Computed values

Task: estimate the DFT-PBEsol result for MgPtRhIn (#216).
Answer: cell volume V (Z = 4) 253.7 Å³

Q: What does Stillinger-Weber (force field) give for wurtzite HgTe?
A: The unit cell volume is 134.8 Å³ and the number of formula units Z is 2.

Q: What does mBEEF give for ScIr2Ga (#225)?
A: The volume of the conventional unit cell (16 atoms) is 235.9 Å³ and the volume per atom is 14.74 Å³.

Task: estimate the r²SCAN+SOC result for In2BAl2P5 (#119).
Answer: volume of the unit cell (Z = 2) 409.8 Å³

Q: What does PET-OMAD-S (machine-learned potential) give for ordered Bi2AsSe1.5S0.5 (#8)?
A: The unit cell volume is 524.6 Å³, the number of atoms in the cell is 20 and the volume per atom is 26.23 Å³.

Q: What does DFT-PBE give for Sn2GeSi5 (R3m)?
A: The unit-cell volume (hexagonal axes, 48 atoms) is 1181 Å³ and the volume per atom is 24.60 Å³.

Task: estimate the PET-OMat-S (machine-learned potential) result for Ba2ZnN2 (I4/mmm).
Answer: unit cell volume (Z = 2) 231.7 Å³ and volume per atom 23.17 Å³

Q: What does DFT-r2SCAN give for Ti12HfIn3 (#44)?
A: The volume of the unit cell is 582.7 Å³ and the number of formula units Z is 2.

Task: estimate the DFT-r2SCAN result for ZrPdCuTl (#216).
Answer: unit cell volume 279.9 Å³, number of formula units Z 4 and volume per atom 17.50 Å³

Task: estimate the PET-OMat-S (machine-learned potential) result for GaAlNP (P3m1).
Answer: unit-cell volume (4 atoms) 63.70 Å³

Q: What does DFT-r2SCAN give for Zn2GeN2 (#12)?
A: The unit cell volume is 976.8 Å³ and the number of atoms in the cell is 80.

Task: estimate the DFT-r2SCAN result for KAu4Ga6 (#139).
Answer: unit-cell volume 449.9 Å³, number of formula units Z 2 and volume per atom 20.45 Å³

Task: estimate the DFT-r2SCAN result for Ti3Fe4Pd2Ga3 (#164).
Answer: volume of the conventional unit cell 162.2 Å³, number of atoms in the cell 12 and volume per atom 13.52 Å³

Q: What does DFT-PBE give for Pd2GeSi (Pmn21)?
A: The unit cell volume is 126.5 Å³ and the number of formula units Z is 2.

Task: estimate the DFT-r2SCAN result for Mg2Si (Fm-3m).
Answer: volume of the unit cell 254.5 Å³ and number of formula units Z 4

Task: estimate the SevenNet-0 (machine-learned potential) result for Al3BAs4 (#25).
Answer: unit cell volume (Z = 1) 167.3 Å³

Q: What does DFT-PBE give for KNaO (#129)?
A: The conventional cell volume is 103.1 Å³ and the number of atoms in the cell is 6.

Q: What does SevenNet-l3i5 (machine-learned potential) give for CuAl3 (#166)?
A: The unit cell volume (hexagonal axes, 12 atoms) is 179.7 Å³ and the volume per atom is 14.97 Å³.

Q: What does DFT-r2SCAN give for ThIrSi (I41md)?
A: The volume of the unit cell is 251.8 Å³ and the number of formula units Z is 4.

Q: What does MACE-MPA-0 (machine-learned potential) give for CeGa3B3 (R3m)?
A: The volume of the unit cell (hexagonal axes, 21 atoms) is 365.0 Å³.

Q: What does DFT-r2SCAN give for ThMn3CoP12 (R-3)?
A: The volume of the conventional unit cell (hexagonal axes) is 732.9 Å³ and the number of atoms in the cell is 51.

Task: estimate the DFT-r2SCAN result for SrAgGe2 (#63).
Answer: unit cell volume 368.0 Å³ and number of atoms in the cell 16

Q: What does mBEEF give for Ca3PBr3 (#221)?
A: The volume of the unit cell is 208.0 Å³ and the number of atoms in the cell is 7.

Task: estimate the PBE+D3 result for 2H-WSe2 (P63/mmc).
Answer: volume of the conventional unit cell 119.0 Å³, number of atoms in the cell 6 and volume per atom 19.84 Å³

Q: What does DFT-r2SCAN give for Ca4Pt5Au3 (#10)?
A: The conventional cell volume is 233.8 Å³ and the number of formula units Z is 1.

Task: estimate the PET-OMat-S (machine-learned potential) result for Al4N3P (#6).
Answer: volume of the conventional unit cell 101.8 Å³ and number of formula units Z 1

Q: What does DFT-r2SCAN give for NH4Ga(HPO3)2 (#173)?
A: The unit cell volume is 309.8 Å³ and the number of atoms in the cell is 32.

Q: What does DFT-PBEsol give for MgNiTi4O8 (#216)?
A: The unit cell volume (56 atoms) is 589.9 Å³ and the volume per atom is 10.53 Å³.

Task: estimate the DFT-r2SCAN result for ordered PtIn0.5Ga0.5 (#59).
Answer: volume of the unit cell (8 atoms) 147.0 Å³

Q: What does DFT-r2SCAN give for CeCuSbH (#156)?
A: The unit cell volume is 74.16 Å³ and the number of atoms in the cell is 4.

Q: What does DFT-r2SCAN give for VBiTe (Pmn21) (remark: not the ground state)?
A: The volume of the unit cell (Z = 2) is 158.6 Å³.

Task: estimate the DFT-r2SCAN result for SrCuNpSe4 (#11).
Answer: unit cell volume (14 atoms) 345.5 Å³